Computed values

Compound  Space group  Functional  Result
monoclinic Co₃IrSi₈  C2/m  r²SCAN  unit cell volume 315.8 Å³; number of atoms in the cell 24
rhombohedral yttrium orthoaluminate  R-3c  PBE  unit cell volume (hexagonal axes, Z = 6) 311.7 Å³
tetragonal B₂La₅N₅Ni₂  I4/mmm  r²SCAN  unit cell volume (28 atoms) 430.1 Å³; volume per atom 15.36 Å³
tetragonal AlBeInTe₄  I-4  HSE06  unit cell volume (14 atoms) 427.1 Å³